Within SevenNet-l3i5 (machine-learned potential), tetragonal Sr$_{2}$AlTaO$_{6}$ (#123) (starting from P4/mmm structure 2) is found to have an energy relative to the P4/mmm (form 1) phase of 7.45 meV/atom.